Simulation summary

According to r2SCAN with HSE06 band edges, interstitial Cu in 2H-YCuO2 (P63/mmc) (remark: further charges may be stable) has an E(1+/0) - E$_{VBM}$ of 2.70 eV and an E$_{CBM}$ - E(1+/0) of 1.25 eV.
According to r2SCAN+U, graftonite Fe3(PO4)2 (P21/c) has an elastic stiffness constant C$_{46}$ of 6.9 GPa.
According to r2SCAN+rVV10, the (001) surface of Ca15CrMn2Bi6N6 (P4/mmm) has a surface energy per unit area of 1.04 J/m^2.
At the DFT-r2SCAN level, the (10$\bar{1}$4) surface of ordered GeTe$_{0.5}$Se$_{0.5}$ (R$\bar{3}$m, #166) shows a surface ionisation energy of 4.46 eV.
At the DFT-r2SCAN level, SnPd$_5$Sc (P4/mmm, #123) shows a N(E$_F$) including spin-orbit coupling of 0.22 per eV per atom.
At the DFT-r2SCAN level, AgCd (Pm-3m) (+2.25% biaxial strain in the (001) plane) (remark: doubtful) shows an E(ε) − E(0) of 1.745 meV atom⁻¹.
At the r2SCAN+U level, NiPbLi$_4$O$_6$ (C2, #5) shows an electron effective mass along a direction 10° from [101] of 0.93 m0, an electron effective mass along b of 1.9 m0 and an electron effective mass along a direction 9° from [10$\bar{1}$] of 5.7 m0.
According to r2SCAN+rVV10 with HSE06 band edges, a selenium vacancy defect (Vac_Se) in DyPSe₃S (P1̄, No. 2) (Wyck. 2i, x/a = 0.07, y/b = 0.04, z/c = 0.73) (remark: further charges may be stable) has a number of unpaired spins in charge state +2 of 0.00, a number of unpaired spins in charge state +1 of 1 and a number of unpaired spins in charge state 0 of 0.00.
At the DFT-r2SCAN level, Zn$_2$RhMg (I4/mmm, #139) shows a (ρλ)_max (worst transport axis) of 11.1 ×10⁻¹⁶ Ω m².
At the r2SCAN+rVV10 level, Ni2PtTe6 (C2/m) shows a theoretical electronic band gap of a single layer of 0.00 eV.
At the DFT-r2SCAN level, Zn$_3$Cu$_6$Sr$_2$ (R$\bar{3}$c, #167) shows a Fermi-level DOS projected onto Sr 4d orbitals (per eV per Sr atom) of 0.64, a Fermi-level DOS projected onto Cu 3d orbitals (per eV per Cu atom) of 0.081 and a Fermi-level DOS projected onto Zn 3d orbitals (per eV per Zn atom) of 0.010.
At the DFT-HSE06 level, Al$_4$CoNb$_2$ (Cm, #8) (AFM stacking of FM (110) layers) (remark: doubtful: it includes the strain energy of another functional's geometry) shows a relative energy (reference: run with ferromagnetic initial moments) of -46.82 meV per Co atom.
At the DFT-r2SCAN level, the (1 0 0) surface of SnLi$_2$Cs$_2$O$_4$ (P$\bar{1}$, #2) shows a surface energy per unit area of 0.39 J/m^2.
At the DFT-r2SCAN level, AgYbGe (P$\bar{6}$2m, #189) shows a colour parameter L* of 72 and a C* (CIELAB color) of 2.
According to r2SCAN+rVV10, melt-quenched amorphous HfSiO$_x$N$_y$ (Hf:Si = 54:46, O:N = 50:50) (remark: a learned potential made the glass) has an average BEC of Hf of 4.69 e, an average BEC of N of -2.79 e, an average BEC of O of -2.35 e and an average BEC of Si of 3.46 e.
According to DFT-r2SCAN, In$_3$PdSr$_2$ (P6$_3$/mmc, #194) has an average QTAIM charge of Sr of 1.29 e, an average QTAIM charge of Pd of -1.05 e and an average QTAIM charge of In of -0.51 e.
At the DFT-r2SCAN level, Sc2Si2O7 (P21/c) shows a ρ$_{calc}$ of 3.42 g/cc, an energy relative to competing phases of -27 meV atom⁻¹ and a cohesive energy of 6.81 eV per atom. Experimentally, Sc2Si2O7 (C2/m) has a density of 3.39 g/cm³.
According to rMS-RPBEl, MnPb$_2$O$_3$ (P$\bar{3}$m1, #164) has a maximum local spin moment of 3.837 Bohr magnetons.
At the r2SCAN+rVV10 level, PbTl$_3$Cs$_3$Br$_8$ (R$\bar{3}$m, #166) shows a hole eff. mass (ab plane) of 2.1 m0 and a m$_h$* (∥ c) of 3.4 m0.
According to SevenNet-l3i5 (machine-learned potential), Ag2CuTiSe4 (I-4) has a heat of formation of -0.45 eV per atom.
According to DFT-r2SCAN, F on O's site next to Si on Hf's site in HfSiO4 (I41/amd) has an E(2+/1+) - E$_{VBM}$ of -0.15 eV, an E(1+/0) - E$_{VBM}$ of 3.72 eV and an E(0/1−) - E$_{VBM}$ of 4.44 eV.
At the DFT-r2SCAN level, Rh4In3Al (P4/mmm) shows a density of states at the Fermi level of 0.28 per eV per atom.
According to DFT-r2SCAN, Al$_4$Zn$_3$Sr$_2$Si (P$\bar{4}$m2, #115) has an unscreened Drude plasma energy of 4.16 eV, an unscreened plasma energy (minimum over polarisation directions) of 2.95 eV, a lowest plasmon energy of 12.87 eV, a solar absorptance of an opaque sample of 40 %, a daylight transmission at 10 nm thickness of 19 % and a spectral extent of optical hyperbolicity of 0.00 eV.
At the r2SCAN+rVV10 level, HgAg$_2$GeSe$_2$S$_2$ (C2, #5) shows a shear modulus of 13 GPa and a modulus of elasticity in tension of 35 GPa.